DFT results

Compound & Space group & Case & Functional & Remark & Result \\
\hline
SrV2O6 & C2/m & Cr on V's site & HSE06 hybrid DFT & The perfect crystal gains by a distortion that a defect or a carrier set off in another calculation, so it is probably unstable at 0 K, and these numbers are for the undistorted form & transition level above valence band (+1/0) 1.48 eV; transition level below conduction band (+1/0) 2.52 eV; transition level above valence band (0/-1) 2.58 eV; transition level below conduction band (0/-1) 1.41 eV \\
HfZrO4 & Pc & Sc on Hf's site next to W on Hf's site, an ordered alloy & r2SCAN meta-GGA & some electrons of Sc_Hf–W_Hf(-4) may be the host's own & transition level above valence band (-2/-4) 4.24 eV \\
Li2Mg2P3O9N & P213 & F on O's site, site 12b at 0.01 0.89 0.21 & DD-RSH-CAM & - & transition level above valence band (+1/-1) 6.29 eV; transition level below conduction band (+1/-1) 3.86 eV \\
Cu2CdSnTe4 & I-42m, #121 & Cu_Cd defect & HSE06 hybrid DFT & - & transition level above valence band (0/-1) 0.04 eV; transition level below conduction band (0/-1) 0.67 eV \\
Ga2AlN3 & Imm2 & interstitial H & HSE06 hybrid DFT & - & transition level above valence band (+1/-1) 2.85 eV; transition level below conduction band (+1/-1) 0.92 eV \\
TmMoO4F & C2/m, #12 & V_O defect, 8j site at (0.21, 0.31, 0.16) & r2SCAN with HSE06 band edges & further charges may be stable; 4f levels left out & transition level above valence band (+2/+1) 3.37 eV; transition level below conduction band (+2/+1) 1.85 eV; transition level above valence band (+1/0) 4.73 eV; transition level below conduction band (+1/0) 0.49 eV; transition level above valence band (0/-1) 5.04 eV; transition level below conduction band (0/-1) 0.18 eV \\
A-type Y2O3 & P-3m1 & Mg on Y's site & DD-RSH-CAM & - & transition level above valence band (+1/0) 1.44 eV; transition level below conduction band (+1/0) 5.57 eV; transition level above valence band (0/-1) 1.77 eV; transition level below conduction band (0/-1) 5.25 eV \\
Ag2GaAlTe4 & I-4, #82 & V_Ag defect, Wyckoff 2c, x = 0, y = 0.5, z = 0.25 & DD-RSH-CAM & - & transition level above valence band (0/-1) 0.05 eV; transition level below conduction band (0/-1) 1.92 eV \\
BaGa2Se4 & Cccm & Se vacancy, site 8l at 0.24 0.91 0 & HSE06 hybrid DFT & - & transition level above valence band (-1/-2) 2.81 eV; transition level below conduction band (-1/-2) 0.00 eV \\
Cs2Te3 & Cmc2_1, #36 & V_Te defect, Wyckoff 8b, (x, y, z) = (0.25, 0.33, 0.85) & DD-RSH-CAM & - & transition level above valence band (+2/+1) 0.39 eV; transition level below conduction band (+2/+1) 1.03 eV; transition level above valence band (+1/0) 0.56 eV; transition level below conduction band (+1/0) 0.86 eV \\
SrY2O4 & Cmcm, #63 & Mg_Y defect & HSE06 hybrid DFT & - & transition level above valence band (+1/0) 0.80 eV; transition level below conduction band (+1/0) 3.90 eV; transition level above valence band (0/-1) 0.91 eV; transition level below conduction band (0/-1) 3.79 eV \\
sulvanite Cu3VS4 & P-43m & P on S's site & HSE06 hybrid DFT & - & transition level above valence band (0/-1) 0.77 eV; transition level below conduction band (0/-1) 1.27 eV \\
wurtz-stannite Li2CdSiS4 & - & Li_Cd defect & r2SCAN with HSE06 band edges & - & transition level above valence band (0/-1) 0.90 eV; transition level below conduction band (0/-1) 2.97 eV \\
AgAlSiSe4 & I-4, #82 & N_Se defect & r2SCAN+rVV10 with HSE06 band edges & further charges may be stable & transition level above valence band (0/-1) 0.42 eV; transition level below conduction band (0/-1) 2.52 eV \\
Mg4ZrN4 & P-1, #2 & C_N defect, on the 2i (0.5, 0.8, 0.9) site & r2SCAN with HSE06 band edges & - & transition level above valence band (0/-1) 1.33 eV; transition level below conduction band (0/-1) 1.08 eV \\
scheelite LuNbO4 & I4_1/a, #88 & O_i defect & r2SCAN with HSE06 band edges & - & transition level above valence band (+2/+1) 0.80 eV; transition level below conduction band (+2/+1) 4.55 eV; transition level above valence band (+1/0) 0.98 eV; transition level below conduction band (+1/0) 4.37 eV; transition level above valence band (0/-2) 2.55 eV; transition level below conduction band (0/-2) 2.81 eV \\
2H-WS2 & P63/mmc & Mo on W's site next to interstitial H & r2SCAN meta-GGA & - & transition level above valence band (+1/0) 0.62 eV; transition level above valence band (0/-1) 0.86 eV \\
LiMg2RuH7 & P6_3/mmc, #194 & V_Li defect & HSE06 hybrid DFT & - & transition level above valence band (+3/-1) 1.87 eV; transition level below conduction band (+3/-1) 2.67 eV \\
Ag2SnTe2Se & Cmc2_1, #36 & N_Se defect & HSE06 hybrid DFT & - & transition level above valence band (0/-1) 0.08 eV; transition level below conduction band (0/-1) 0.45 eV \\
monoclinic Li3BN2 & - & H_i defect & DD-RSH-CAM & - & transition level above valence band (+1/-1) 3.54 eV; transition level below conduction band (+1/-1) 2.38 eV \\
CdZn2Te3 & Cc, #9 & Te_Cd defect & DD-RSH-CAM & - & transition level above valence band (+2/+1) 0.24 eV; transition level below conduction band (+2/+1) 2.21 eV; transition level above valence band (+1/0) 0.67 eV; transition level below conduction band (+1/0) 1.79 eV; transition level above valence band (0/-1) 1.64 eV; transition level below conduction band (0/-1) 0.82 eV \\
Y3O4Br & Cmcm, #63 & Y_i defect & r2SCAN with HSE06 band edges & - & transition level above valence band (+3/+2) 4.31 eV; transition level below conduction band (+3/+2) 1.46 eV; transition level above valence band (+2/+1) 4.54 eV; transition level below conduction band (+2/+1) 1.24 eV; transition level above valence band (+1/0) 5.49 eV; transition level below conduction band (+1/0) 0.28 eV \\
CaH2P2O7 & C2/c, #15 & Li_Ca defect & DD-RSH-CAM & further charges may be stable & transition level above valence band (0/-1) 3.67 eV; transition level below conduction band (0/-1) 7.02 eV \\
WMoS4 & P-3m1, #164 & Nb_W defect & r2SCAN+rVV10 with HSE06 band edges & - & transition level above valence band (0/-1) 0.10 eV; transition level below conduction band (0/-1) 1.25 eV \\